Calculated properties

According to WC, orthorhombic ordered Al0.25In0.5Ga0.25Te0.75Se0.25 (Immm, No. 71) has a volume of the unit cell (16 atoms) of 424.9 Å³.
According to r2SCAN meta-GGA, orthorhombic ordered Hf0.5Ti0.5NbSi2 (Pmmm, No. 47) has a volume of the unit cell of 126.7 Å³ and a number of atoms in the cell of 8.
According to BLYP, CdIn2S4 (Fd-3m) has a volume of the unit cell (Z = 8) of 1416 Å³.
According to PBE+D3(BJ), orthorhombic Sr2Si (Pnma, No. 62) has a volume of the unit cell (Z = 4) of 386.8 Å³.
At the PET-OMat-S (machine-learned potential) level, Ti2Pd2GaSb (Ama2) shows a volume of the unit cell of 907.0 Å³ and a number of formula units Z of 8.
According to r2SCAN meta-GGA, orthorhombic K4NaAlO4 (I222, No. 23) has a volume of the unit cell (20 atoms) of 343.8 Å³.
At the BLYP level, tetragonal LiAlO2 (I41/amd, No. 141) shows a volume of the unit cell of 134.2 Å³ and a number of formula units Z of 4.
According to SevenNet-0 (machine-learned potential), tetragonal EuPd2Si2 (I4/mmm, No. 139) has a volume of the unit cell of 181.8 Å³ and a number of atoms in the cell of 10.
At the AM05 level, Ti2AlAg (P4/mmm) shows a volume of the unit cell (4 atoms) of 63.81 Å³.
According to PET-OMat-S (machine-learned potential), hexagonal Lu3InN2 (P63/mmc, No. 194) has a volume of the unit cell of 209.4 Å³, a number of atoms in the cell of 12 and a volume per atom of 17.45 Å³.
At the r2SCAN meta-GGA level, orthorhombic Li3AlP2 (Ibam, No. 72) shows a volume of the unit cell (Z = 4) of 392.2 Å³.
According to PBE+D3(BJ), rhombohedral ZnGeN2 (R-3m, No. 166) has a volume of the unit cell (hexagonal axes, Z = 3) of 114.6 Å³.
According to r2SCAN meta-GGA, rhombohedral PtAl4 (R-3m, No. 166) has a volume of the unit cell (hexagonal axes, Z = 3) of 234.6 Å³ and a volume per atom of 15.64 Å³.
At the r2SCAN meta-GGA level, orthorhombic K2Zn2ZrS5 (Cmcm, No. 63) shows a volume of the unit cell of 943.6 Å³ and a number of atoms in the cell of 40.
At the r²SCAN+rVV10 level, tetragonal CsI2F3 (I4/mmm, No. 139) shows a volume of the unit cell of 341.9 Å³, a number of formula units Z of 2 and a volume per atom of 28.49 Å³.
According to r²SCAN+U, triclinic GaVO4 (P-1, No. 2) has a volume of the unit cell of 450.7 Å³ and a number of atoms in the cell of 36.